At the DFT-PBE level, TiFeCoSi [F-43m] shows a unit cell volume of 187.2 Å³, a number of atoms in the cell of 16 and a volume per atom of 11.70 Å³.
At the DFT-PBE level, Pb2CdF6 [No. 139] shows a unit cell volume of 292.5 Å³, a number of formula units Z of 2 and a volume per atom of 16.25 Å³.
At the DFT-r2SCAN level, LaNiZn2Al [No. 44] shows a unit cell volume (10 atoms) of 185.3 Å³ and a volume per atom of 18.53 Å³.
According to DFT-PBEsol, SO3 [No. 182] has a unit cell volume (8 atoms) of 60.01 Å³.